DFT-r2SCAN run on Mg-Zr-Ti compound MgZrTi in Cmcm, #63 finished: volume = 21.2 Å³/atom
r²SCAN+U run on ordered Hf₀.₅Ti₀.₅F₃ in R3̄m, #166 finished: energy of formation = -3.79 eV/atom
PET-OMat-S (machine-learned potential) run on Ni-Au-Zn compound Ni₂AuZn in C2/m, #12 finished: volume = 13.2 Å³/atom
MACE-MPA-0 (machine-learned potential) run on MnFe8Pt2Pd in Amm2 (remark: not the ground state) finished: lowest optical phonon at the zone centre (negative if imaginary) = 57.01 cm⁻¹
DFT-r2SCAN run on magnesium beryllium nitride MgBe₂N₂ in P3̄m1, #164, (101̄2) face, N termination above Be finished: calculated gap at face = 3.55 eV
DFT-r2SCAN run on strontium ruthenium silicide SrRu₂Si in I4/mmm, #139 finished: volume = 19.7 Å³/atom
r²SCAN+rVV10 run on Ag2 Hg7 I6 P8 in C2/m, #12 finished: distance to the next valence band = 0.27 eV
r²SCAN+U run on Ba4NiO6 in R-3c finished: calculated least direct gap = 1.38 eV
DFT-r2SCAN run on rubidium copper oxide RbCuO in I4/mmm, #139, for T = 300 K finished: frequency below which heat is carried in 100 nm grains (50%) = 42 cm-1, frequency below which heat is carried in 100 nm grains (90%) = 85 cm-1
r²SCAN+U run on copper iron vanadium oxide CuFeV₄O₁₂ in C2, #5 (remark: without LO-TO splitting) finished: top optical phonon = 944 cm-1
r²SCAN+rVV10 run on CuPd(110)/YF₃(111) interface (remark: this method failed a lab check: a work of adhesion's change between two substrates) finished: work of separation = 0.63 J/m², work of adhesion (at most twice the metal's surface energy) = 0.63 J/m², contact angle = 132 degrees
DFT-r2SCAN run on Hf-Mn-Pt compound Hf₂MnPt₉ in P4/mmm, #123 finished: field gradient's asymmetry (Hf) = 0.00, field gradient Vzz (Mn) = 0.45 ×10²¹ V/m², field gradient's asymmetry (Mn) = 0.00
HSE06 with spin–orbit coupling run on O8 Se2 Sr1 Tl2 in R3̄m, #166, electron transport finished: Seebeck coefficient at 300 K (doping 1e+18 per cm³) = -532 μV/K, Seebeck coefficient at 300 K (doping 1e+19 per cm³) = -334 μV/K, Seebeck coefficient at 300 K (doping 1e+20 per cm³) = -148 μV/K, Seebeck coefficient at 300 K (doping 1e+21 per cm³) = -68 μV/K
r²SCAN+rVV10 run on Pmmn Ag3Sn(001) on Pnma TlF3(010) finished: shortest distance across = 1.99 Å, interface dipole = -2.54 eV
DFT-r2SCAN run on IrSbS in Pca21 finished: mean electron mass = 0.70 m_e
r²SCAN+U run on uranium tungsten oxide UWO₅ in P222₁, #17 finished: other spins edge below the valence band top = 0.26 eV, other spins edge above the conduction band bottom = 0.03 eV
DFT-r2SCAN run on B1 Ca1 Fr1 O3 in P2₁3, #198, for T = 300 K finished: lattice thermal conductivity in 100 nm grains = 1.0 W/(m K), isochoric heat capacity = 1.61 MJ/(m³ K)
TPSS run on zirconium palladium platinum germanide ZrPdPtGe₂ in I4̄m2, #119 finished: reflectance at 589 nm = 51.08 %, refractive index at 589 nm = 3.008, extinction coefficient at 589 nm = 2.921, refractive index at 193 nm = 1.908, extinction coefficient at 193 nm = 2.189
DFT (LDA) run on C7H6N2 in P21, at 2 GPa (remark: doubtful) finished: mean electron mass = 2.87 m_e
DFT-r2SCAN run on Ta-W-Ru compound Ta₄WRu₃ in I4/mmm, #139 finished: volume = 15.9 Å³/atom
r²SCAN+rVV10 run on Ba-Rh-Au compound Ba₈Rh₂Au in C2/m, #12 finished: energy of formation = -0.26 eV/atom
DFT-r2SCAN run on gold vanadium sulfide AuVS₂ in P6₃/mmc, #194 finished: net moment = 0.00 μB/atom
r²SCAN+SOC run on Ti2MoCu in P4/mmm, (110) surface, 6.7 Å film finished: density of states within about 0.2 eV of the Fermi level = 0.897 states/eV per atom
DFT-r2SCAN run on olivine-type CaMgGeO₄(201) surface finished: surface energy = 1.23 J/m2
revTPSS run on tetragonal CsPb₂Br₅ finished: elastic constant C33 = 12.2 GPa, elastic constant C44 = 7.1 GPa, elastic constant C66 = 15.4 GPa
r²SCAN+rVV10 run on CrB-type NiB(010)/tetragonal GeO₂(100) interface finished: shortest distance across = 1.38 Å, interface dipole = -0.600 eV
r²SCAN+U run on francium potassium cerium fluoride Fr₂KCeF₆ in Fm3̄m, #225 finished: mean Bader basin volume (Fr) = 41.9 Å³, mean Bader basin volume (K) = 18.4 Å³, mean Bader basin volume (Ce) = 17.7 Å³, mean Bader basin volume (F) = 18.2 Å³
HSE06 with spin–orbit coupling run on ordered InSe₀.₅S₀.₅ in P3m1, #156, electron transport finished: highest power factor over relaxation time (300 K) = 6.3 ×10¹⁰ W/(m K² s), highest power factor over relaxation time (600 K) = 21 ×10¹⁰ W/(m K² s), highest power factor over relaxation time (900 K) = 40 ×10¹⁰ W/(m K² s)
r²SCAN+rVV10 run on Rh2 Sb1 Te2 in P6₃/mmc, #194 finished: width of hyperbolic range = 0.00 eV, mean interband ε2 from 800 to 2500 nm = 36
r²SCAN+rVV10 run on Cl8 Cs1 H2 Ru1 in C2/m, #12 finished: nearest neighbours (H–Cl) = 1.32 Å, nearest neighbours (Ru–Cl) = 2.30 Å, nearest neighbours (Cs–Cl) = 3.42 Å
DFT-r2SCAN run on α-V₃S finished: electrons per atom (filled shells, V 3d) = 4.1, band centre from the Fermi level (filled shells, V 3d) = -1.79 eV, electrons per atom (filled shells, S 3p) = 4.4, band centre from the Fermi level (filled shells, S 3p) = -6.91 eV
r²SCAN+rVV10 run on GdFe(CN)6·4H2O in Cmcm finished: elastic constant (C44) = 20.2 GPa, elastic constant (C55) = 9.1 GPa, elastic constant (C66) = 8.9 GPa